DFT results

With r2SCAN+rVV10, we obtain for cubic Al2ZnTe4 (Fd-3m, no. 227) a Vzz at the Zn nucleus of 0.00 ×10²¹ V/m², a Vzz at the Al nucleus of -0.21 ×10²¹ V/m², an asymmetry parameter of the electric field gradient at Al of 0.00, an abs(CQ) for Al of 0.753 MHz, a highest ν_NQR(Al) of 0.226 MHz and a Vzz at the Te nucleus of 8.89 ×10²¹ V/m².
Calculations on LuPdGe (Imm2) with DFT (r2SCAN) (remark: metallic, and in good metals electrons carry most of the heat) yield a K/G of 2.39, a longitudinal acoustic velocity of 4.20 km s⁻¹, a shear wave velocity of 2.18 km s⁻¹, a mean sound velocity vm of 2.43 km s⁻¹, a Debye temperature TD of 274 K and a κ_min of 0.68 W/m-K.
Calculations on O vacancy in Ta2Mo2O11 (R-3m) (site 18h at 0.16 0.84 0.08) with r2SCAN+rVV10 with HSE06 band edges (remark: further charges may be stable) yield a zero-phonon energy for hole capture at a centre of charge +1 of 3.30 eV, a relaxation energy for hole capture in charge state +1 of 1.23 eV, a mean phonon energy of the q → q + 1 hole-capture transition with q = +1 of 83 meV, a lower bound to the Huang-Rhys S factor for hole capture at a centre in charge state +1 of 14.9, a classical barrier for nonradiative hole capture in charge state +1 of 0.87 eV and an Eem (radiative h⁺ capture, initial charge +1) of 2.07 eV.
With r2SCAN+rVV10, we obtain for monoclinic BiSe2 (C2/m, no. 12) a K/G of 4.27, a longitudinal acoustic velocity of 2.95 km s⁻¹, a shear wave velocity of 1.25 km s⁻¹, a mean sound velocity vm of 1.41 km s⁻¹, a Debye temperature TD of 137 K and a κ_min of 0.32 W/m-K.
With DFT (r2SCAN), we obtain for orthorhombic CuLaCaS3 (Pnma, no. 62) a hole effective mass along the c axis of 0.54 m0, an effective hole mass parallel to a of 1.3 m0 and a hole effective mass along b of 1.4 m0.
Calculations on BaLaAlO4 (P212121) (at 300 K) with DFT (r2SCAN) yield a lattice thermal conductivity along the a axis of 2.2 W/m-K, a κL along b of 2.2 W/m-K and a κL,c of 2.2 W/m-K.
Calculations on non-crystalline Si0.35Hf0.34La0.31O1.14N0.47 with r2SCAN+rVV10 (remark: a learned potential made the glass) yield a mean Born effective charge of hafnium of 4.53 e, a mean Born effective charge of lanthanum of 4.20 e, a mean Born effective charge of nitrogen of -2.78 e, a mean Born effective charge of oxygen of -2.35 e and a mean Born effective charge of silicon of 3.30 e.
With DFT (r2SCAN), we obtain for orthorhombic UHgO4 (Cmmm, no. 65) an elastic shear modulus of 26 GPa and a Young's modulus of elasticity of 71 GPa.